Compound	Space group	Case	Functional	Remark	Result
SrIn2	Imma, No. 74	-	r2SCAN	-	interband part of Im ε(ω) at a photon energy of 3 eV 14; interband part of Im ε(ω) at a photon energy of 5 eV 3.4
Sr2CdPtO6	P21/c	-	r2SCAN	-	Fermi-level density of states g(EF) in the presence of SOC 0.22 per eV per atom
LiBrO3	P2_1, No. 4	-	r2SCAN+rVV10	-	me* along b 3.3 m_e; electron effective mass along an axis tilted 13 degrees from [101] 7.7 m_e; electron effective mass along an axis tilted 13 degrees from [10−1] 8.3 m_e
NH4In(C2O4)2·2H2O	P6222	-	r2SCAN+rVV10	-	bulk modulus B 45 GPa
CsPbCl5	Immm	-	r2SCAN+rVV10	-	me* (DOS) 1.4 m_e; conduction-band effective DOS at 300 K 4.3e+19 cm⁻³; hole effective mass 4.3 m_e; hole DOS effective mass 7.0 m_e; effective density of states for holes at T = 300 K 4.6e+20 cm⁻³; energy spacing of the two uppermost valence bands 0.08 eV
La3Rh7Sn2	R-3m, No. 166	-	r2SCAN	-	bare Drude plasma energy 2.58 eV; unscreened plasma energy (minimum over polarisation directions) 2.40 eV; first (lowest) plasmon energy 10.75 eV; −Re(ε)/Im(ε) at a wavelength of 633 nm 0.19; solar absorptance αs (opaque) 38 %; T_vis of a 10 nm film 21 %
BaMgTe2	R-3m, No. 166	-	HSE06	without LO-TO splitting	highest phonon wavenumber at q = 0 (without LO–TO splitting) 203 cm^-1
MnRhCoGa	F-43m	-	PBEsol+DMFT	-	max. long-lived d moment (PM state) 3.574 Bohr magnetons; largest equal-time local magnetic moment of any d shell 3.737 Bohr magnetons
In2GaAl3N6	Pm, No. 6	neutral missing In atom (site 2 of 2), 24-site supercell	r2SCAN	-	net magnetic moment of the simulation cell (spin only) 3 Bohr magnetons; maximum atom-resolved spin moment 0.651 Bohr magnetons
Tl3RuCl7	Cm, No. 8	-	r2SCAN+rVV10	-	net spin moment 0.00 μB/atom
TiPdZnAl	F-43m, No. 216	-	r2SCAN	-	CIE 1976 lightness 70; a* (CIELAB colour) 6; color parameter b* 2; chroma C* 6
CaCuAu3	I4mm, No. 107	-	r2SCAN	-	interband part of Im ε(ω) at a photon energy of 0.5 eV 74; interband part of Im ε(ω) at a photon energy of 0.75 eV 47; interband part of Im ε(ω) at a photon energy of 1 eV 35; interband part of Im ε(ω) at a photon energy of 1.25 eV 24; interband part of Im ε(ω) at a photon energy of 1.5 eV 15; interband part of Im ε(ω) at a photon energy of 2 eV 12
AlNb3(PO4)6	R3, No. 146	-	r2SCAN	-	bulk modulus B 90 GPa
GeSiCSn	Pm, No. 6	neutral missing Ge atom (next to 1 Si and 3 Sn), 32-site supercell	HSEsol	-	electronic density of states near the Fermi level (within about 0.4 eV) 0.080 states/eV per atom
YSe(100) on a BaO2(001) substrate	-	-	r2SCAN+rVV10	-	minimum distance across the interface d_min 1.90 angstrom; interface dipole barrier -1.46 eV
Mg2NiGa	P6_3/mmc, No. 194	-	r2SCAN	-	elastic stiffness C11 158 GPa; elastic stiffness C12 71.8 GPa; elastic stiffness C13 40.5 GPa; elastic stiffness C33 95.9 GPa; elastic stiffness C44 58.1 GPa
KAlS2	I-42d, No. 122	-	PET-OMAD-S+D3(BJ) (machine-learned potential)	-	lowest optical-branch frequency at the BZ center (negative for an imaginary mode) 77.46 cm^-1
CdZnTe2	Cm, No. 8	-	r2SCAN+rVV10	-	average volume per atom 31.2 A^3/atom
Cs3Ag2Cl2Br3	I4/mmm, No. 139	-	r2SCAN+D4	-	ε∞ (isotropic average) 2.911; long-wavelength index of refraction (isotropic average) 1.706; Δn (ne − no) -0.032
Hf3Ga4	Cmcm, No. 63	-	r2SCAN	-	number of electrons in occupied 5d states per Hf atom 3.0; occupied Hf 5d band centre relative to EF -1.91 eV; number of electrons in occupied 4s states per Ga atom 0.9; occupied Ga 4s band centre relative to EF -7.20 eV; number of electrons in occupied 4p states per Ga atom 2.4; occupied Ga 4p band centre relative to EF -3.32 eV
Zr2TiN	P6_3/mmc, No. 194	-	PET-OMAD-S (machine-learned potential)	-	average volume per atom 16.4 A^3/atom
copper sesquioxide	R-3c, No. 167	at a temperature of 600 K	r2SCAN	-	third- to second-order force ratio F3/F2 in percent at classical thermal displacements 21; percent 4-phonon contribution to τ⁻¹ of heat-carrying phonons 6; percentage of lattice thermal conductivity from wave-like tunnelling 4
SrAg2SiSeS3	P1, No. 1	-	r2SCAN	-	max. EO coefficient rij 3.41 pm/V; largest EO figure of merit n³r 48.7 pm/V; highest n³r normalized by the relative permittivity in the field direction 3.75 pm/V
BaCu2O2	I41/amd	-	r2SCAN	without LO-TO splitting	highest phonon wavenumber at q = 0 (without LO–TO splitting) 612 cm^-1